{"compound": "Au3Ta–a-Al2O3 interface", "method": "r2SCAN with HSE06 band edges", "remark": "a learned potential made the glass; doubtful", "Schottky barrier Φp [eV]": 3.85}
{"compound": "largely disordered AgAl–a-Al2O3 interface, with 4.5 O/nm² at the interface", "method": "r2SCAN with HSE06 band edges", "remark": "a learned potential made the glass; doubtful", "Schottky barrier Φp [eV]": 4.483}
{"compound": "Pb3Bi–a-ZrO2 interface", "method": "r2SCAN with HSE06 band edges", "remark": "a learned potential made the glass; doubtful", "Schottky barrier Φp [eV]": 3.732}
{"compound": "amorphous Si0.6Be0.4O1.6 on GaN", "method": "r2SCAN with hybrid band edges", "remark": "a learned potential made the glass", "VBO (barrier for holes from GaN into Si0.6Be0.4O1.6) [eV]": 1.804}
{"compound": "a-Pr0.7Zr0.3ON0.43 on top of GaN", "method": "r2SCAN with hybrid band edges", "remark": "a learned potential made the glass; 4f levels left out", "VBO (barrier for holes from GaN into Pr0.7Zr0.3ON0.43) [eV]": -0.544}
{"compound": "largely disordered Pb3Mg–a-Al2O3 interface, with 2 O/nm² at the interface", "method": "r2SCAN with HSE06 band edges", "remark": "a learned potential made the glass; doubtful", "Schottky barrier Φp [eV]": 4.274}
{"compound": "crystalline Ni on amorphous HfSiO4 with 4.5 O/nm² between them", "method": "r2SCAN with HSE06 band edges", "remark": "a learned potential made the glass; doubtful", "Schottky barrier Φp [eV]": 2.813}
{"compound": "Sn3Y–a-SiO2 interface", "method": "r2SCAN with HSE06 band edges", "remark": "a learned potential made the glass; doubtful", "Schottky barrier Φp [eV]": 5.361}
{"compound": "a-Zn0.7Al0.3O1.15 on top of GaN", "method": "r2SCAN with hybrid band edges", "remark": "a learned potential made the glass", "VBO (barrier for holes from GaN into Zn0.7Al0.3O1.15) [eV]": 0.919}
{"compound": "BiTi on amorphous SiO2", "method": "r2SCAN with HSE06 band edges", "remark": "a learned potential made the glass; doubtful", "Schottky barrier Φp [eV]": 4.971}
{"compound": "W3Al–a-HfSiO4 interface", "method": "r2SCAN with HSE06 band edges", "remark": "a learned potential made the glass; doubtful", "Schottky barrier Φp [eV]": 4.805}
{"compound": "crystalline TaTiC2–a-ZrO2 interface", "method": "r2SCAN with HSE06 band edges", "remark": "a learned potential made the glass; doubtful", "Schottky barrier Φp [eV]": 3.908}
{"compound": "a-Hf0.7Y0.3O1.85 on top of GaN", "method": "r2SCAN with hybrid band edges", "remark": "a learned potential made the glass", "VBO (barrier for holes from GaN into Hf0.7Y0.3O1.85) [eV]": 1.172}
{"compound": "crystalline Ti3Ir–a-HfO2 interface, with 2 O/nm² at the interface", "method": "r2SCAN with HSE06 band edges", "remark": "a learned potential made the glass; doubtful", "Schottky barrier Φp [eV]": 4.302}
{"compound": "Fm-3m VN(100)/Pna2_1 BiInO3(110)", "method": "r2SCAN+rVV10 with HSE06 band edges", "remark": "this method failed a lab check: a barrier's change between two metals on one substrate", "Schottky barrier Φp [eV]": 2.56}
{"compound": "Nb3Sb–a-HfO2 interface", "method": "r2SCAN with HSE06 band edges", "remark": "a learned potential made the glass; doubtful", "Schottky barrier Φp [eV]": 4.032}
{"compound": "amorphous Ta0.6Mg0.4O1.9 on GaN", "method": "r2SCAN with hybrid band edges", "remark": "a learned potential made the glass", "VBO (barrier for holes from GaN into Ta0.6Mg0.4O1.9) [eV]": 1.271}
{"compound": "a-Ga0.6Si0.4O1.03N0.44 on top of GaN", "method": "r2SCAN with hybrid band edges", "remark": "a learned potential made the glass", "VBO (barrier for holes from GaN into Ga0.6Si0.4O1.03N0.44) [eV]": 0.123}
{"compound": "crystalline WC–a-Al2O3 interface, with 4.5 O/nm² at the interface", "method": "r2SCAN with HSE06 band edges", "remark": "a learned potential made the glass; doubtful", "Schottky barrier Φp [eV]": 2.633}
{"compound": "a-Mg0.6Al0.4O1.2 on top of GaN", "method": "r2SCAN with hybrid band edges", "remark": "a learned potential made the glass", "VBO (barrier for holes from GaN into Mg0.6Al0.4O1.2) [eV]": 1.865}
{"compound": "amorphous Al0.8Sc0.2O1.5 on 4H-SiC", "method": "r2SCAN with hybrid band edges", "remark": "a learned potential made the glass", "VBO (barrier for holes from 4H-SiC into Al0.8Sc0.2O1.5) [eV]": 2.63}
{"compound": "RhZr–a-Al2O3 interface", "method": "r2SCAN with HSE06 band edges", "remark": "a learned potential made the glass; doubtful", "Schottky barrier Φp [eV]": 4.55}
{"compound": "a-Y2Zn2O5 on top of 4H-SiC", "method": "r2SCAN with hybrid band edges", "remark": "a learned potential made the glass", "VBO (barrier for holes from 4H-SiC into Y2Zn2O5) [eV]": 2.423}
{"compound": "Bi3Hf–a-HfO2 interface", "method": "r2SCAN with HSE06 band edges", "remark": "a learned potential made the glass; doubtful", "Schottky barrier Φp [eV]": 4.065}